## Ag6O6Se (R-3, No. 148), biaxially strained by +2% in the (11-20) plane, cell otherwise fixed
r2SCAN results
ΔE vs. the undeformed cell: 4.725 meV per atom
⟨σ∥⟩ (tension positive): 2.973 GPa

## Ga2NP (R3m), +3% biaxial strain in the (0001) plane
PBEsol results
ΔE vs. the undeformed cell: 18.70 meV per atom
⟨σ∥⟩ (tension positive): 6.070 GPa

## F6InNaRb2 (I4/m, No. 87), biaxially strained by +3.6% in the (110) plane, cell otherwise fixed
PBEsol results
ΔE vs. the undeformed cell: 10.83 meV per atom
⟨σ∥⟩ (tension positive): 2.603 GPa

## Ni2AgCuIn2 (P3m1), -3% biaxial strain in the (11-20) plane
PBEsol results
remark: doubtful
ΔE vs. the undeformed cell: 18.00 meV per atom

## SnSi7C2 (Cm), -0.8% biaxial strain in the (001) plane
MACE-MPA-0 (machine-learned potential) results
ΔE vs. the undeformed cell: 0.920 meV per atom
⟨σ∥⟩ (tension positive): -1.068 GPa

## CSi3Sn4 (P3m1, No. 156), +2.25% (0001) biaxial strain
GFN1-xTB (tight binding) results
ΔE vs. the undeformed cell: 5.929 meV per atom
⟨σ∥⟩ (tension positive): 1.918 GPa

## rocksaline MgMoN2, +2% (0001) biaxial strain
LDA results
ΔE vs. the undeformed cell: 16.21 meV per atom
⟨σ∥⟩ (tension positive): 13.63 GPa

## zinc-blende CdS (F-43m), +3% biaxial strain in the (111) plane
PET-MAD-S 1.6 (machine-learned potential) results
ΔE vs. the undeformed cell: 13.35 meV per atom
⟨σ∥⟩ (tension positive): 2.784 GPa

## CuLu3O6 (P-1, No. 2), under uniaxial strain of +3% in the [010] direction, other dimensions fixed
r2SCAN results
ΔE vs. the undeformed cell: 10.96 meV per atom
longitudinal stress in uniaxial tension (+) or compression (−): 10.29 GPa

## C6H2Ga2Cl2O4 (P-1, No. 2), under uniaxial strain of +1.6% in the [100] direction, other dimensions fixed
r2SCAN+D3(BJ) results
ΔE vs. the undeformed cell: 0.407 meV per atom
longitudinal stress in uniaxial tension (+) or compression (−): 0.631 GPa

## Ti3Te4 (R-3), +2% biaxial strain in the (0001) plane, other dimensions held
HISS+SOC results
ΔE vs. the undeformed cell: 5.430 meV per atom
⟨σ∥⟩ (tension positive): 1.440 GPa

## Ba2ScTaO6 (P4/mmm), -1.5% uniaxial strain along [001]
LDA results
ΔE vs. the undeformed cell: 2.854 meV per atom
longitudinal stress in uniaxial tension (+) or compression (−): -4.316 GPa

## Al2As2GaP (Imm2, No. 44), [100]–[001] shear strain: +6.75%
PET-OMat-S (machine-learned potential) results
ΔE vs. the undeformed cell: 17.58 meV per atom
shearing stress (τ): 3.676 GPa

## Cd2Hg2STe3 (P3m1, No. 156), biaxially strained by +1% in the (0001) plane, cell otherwise fixed
r2SCAN+D4+SOC results
ΔE vs. the undeformed cell: 1.971 meV per atom
⟨σ∥⟩ (tension positive): 0.954 GPa

## V3WCN2 (Imm2), -1.2% biaxial strain in the (010) plane
PET-OMAD-S (machine-learned potential) results
ΔE vs. the undeformed cell: 6.022 meV per atom
⟨σ∥⟩ (tension positive): -8.472 GPa

## RhSn2 (Cmce, No. 64), uniaxial strain ∥ [100]: -1%
r2SCAN results
ΔE vs. the undeformed cell: 0.943 meV per atom
longitudinal stress in uniaxial tension (+) or compression (−): -1.389 GPa